Simulation summary

AlB2-type yttrium diboride by r²SCAN+rVV10 => unit-cell volume (3 atoms) 36.27 Å³
inverse perovskite Ti3InN by PBEsol => unit-cell volume 71.45 Å³, number of atoms in the cell 5, volume per atom 14.29 Å³
monoclinic CsLiH2O2 (Pm) by MACE-MPA-0 (machine-learned potential) => unit-cell volume 99.92 Å³, number of formula units Z 1, volume per atom 16.65 Å³
trigonal Ba4IrPt3 (P-3m1) by r2SCAN => unit-cell volume (Z = 1) 242.0 Å³
tetragonal LuInTe2 (I4/mcm) by PBEsol => unit-cell volume (16 atoms) 495.5 Å³
orthorhombic Ru2Si (Pnma) by r2SCAN => unit-cell volume (Z = 4) 155.8 Å³
rhombohedral Y2AsTe (R-3m) by LDA => unit-cell volume (hexagonal axes, Z = 3) 304.5 Å³, volume per atom 25.38 Å³
orthorhombic RuIr2 (Immm) by r2SCAN => unit-cell volume (6 atoms) 83.76 Å³